Simulation summary

DFT-r2SCAN gives Mo50Nb32Ni18 metallic glass (remark: a learned potential made the glass; some cells are partly ordered) an electronic DOS g(E_F) of 0.88 per eV per atom and a Sommerfeld parameter γ without mass enhancement of 2.5 ×10⁻⁴ k_B/K per atom.

DFT-r2SCAN gives Ca70Zr20Mg5P5 metallic glass (remark: a learned potential made the glass; the alloy has partly unmixed) an electronic DOS g(E_F) of 1.1 per eV per atom and a Sommerfeld parameter γ without mass enhancement of 3.0 ×10⁻⁴ k_B/K per atom.

DFT-r2SCAN predicts that Mo56Ni32Nb12 metallic glass (remark: a learned potential made the glass) has an electronic DOS g(E_F) of 0.88 per eV per atom and a Sommerfeld parameter γ without mass enhancement of 2.5 ×10⁻⁴ k_B/K per atom.

DFT-r2SCAN predicts that a-Ti69N31 (remark: a learned potential made the glass; some cells are partly ordered) has an electronic DOS g(E_F) of 0.71 per eV per atom and a Sommerfeld parameter γ without mass enhancement of 2.0 ×10⁻⁴ k_B/K per atom.

DFT-r2SCAN predicts that a-Zr66Pd21N13 (remark: a learned potential made the glass) has an electronic DOS g(E_F) of 0.79 per eV per atom and a Sommerfeld parameter γ without mass enhancement of 2.3 ×10⁻⁴ k_B/K per atom.

DFT-r2SCAN gives Ni66Si27P7 metallic glass (remark: a learned potential made the glass; some cells are partly ordered) an electronic DOS g(E_F) of 0.43 per eV per atom and a Sommerfeld parameter γ without mass enhancement of 1.2 ×10⁻⁴ k_B/K per atom.

DFT-r2SCAN gives SmZn2 (space group Imma) an electronic DOS g(E_F) of 0.77 per eV per atom, a bare electronic specific heat coefficient γ of 5.43 mJ/(mol K²) and a mass per unit volume of 7.59 g/cc.

DFT-r2SCAN gives amorphous W78Ti22 (remark: a learned potential made the glass; some cells are partly ordered) an electronic DOS g(E_F) of 0.77 per eV per atom and a Sommerfeld parameter γ without mass enhancement of 2.2 ×10⁻⁴ k_B/K per atom.

DFT-r2SCAN gives amorphous Cu59Zr41 (remark: a learned potential made the glass) an electronic DOS g(E_F) of 0.73 per eV per atom and a Sommerfeld parameter γ without mass enhancement of 2.0 ×10⁻⁴ k_B/K per atom.

DFT-r2SCAN predicts that PrYbS3 (space group Cmcm) (remark: 4f levels left out) has an electronic DOS g(E_F) of 0.15 per eV per atom, a bare electronic specific heat coefficient γ of 1.70 mJ/(mol K²), a mass per unit volume of 5.77 g/cc, a total magnetization excluding the 4f moments of praseodymium of 0.00 μB per formula unit and a formation energy with SOC of -2.230 eV/atom.

DFT-r2SCAN predicts that Cu20Ni20P20Pd40 metallic glass (remark: a learned potential made the glass) has an electronic DOS g(E_F) of 0.42 per eV per atom and a Sommerfeld parameter γ without mass enhancement of 1.2 ×10⁻⁴ k_B/K per atom.

DFT-r2SCAN predicts that amorphous Ti64Ni36 (remark: a learned potential made the glass) has an electronic DOS g(E_F) of 1 per eV per atom and a Sommerfeld parameter γ without mass enhancement of 2.8 ×10⁻⁴ k_B/K per atom.

DFT-r2SCAN gives Zr61W39 metallic glass (remark: a learned potential made the glass; some cells are partly ordered) an electronic DOS g(E_F) of 0.96 per eV per atom and a Sommerfeld parameter γ without mass enhancement of 2.8 ×10⁻⁴ k_B/K per atom.

DFT-r2SCAN predicts that NdYbS3 (space group Cmcm) (remark: 4f levels left out) has an electronic DOS g(E_F) of 0.16 per eV per atom, a bare electronic specific heat coefficient γ of 1.85 mJ/(mol K²), a mass per unit volume of 5.89 g/cc, a total magnetization excluding the 4f moments of neodymium of 0.00 μB per formula unit and a formation energy with SOC of -2.231 eV/atom.

DFT-r2SCAN gives Cu58Zr42 metallic glass (remark: a learned potential made the glass) an electronic DOS g(E_F) of 0.73 per eV per atom and a Sommerfeld parameter γ without mass enhancement of 2.0 ×10⁻⁴ k_B/K per atom.

DFT-r2SCAN gives Sm3DyHo4 (space group Pmn21) an electronic DOS g(E_F) of 0.95 per eV per atom, a bare electronic specific heat coefficient γ of 17.84 mJ/(mol K²), a mass per unit volume of 8.01 g/cc and a net magnetic moment excluding 4f moments of 4.62 μB per formula unit.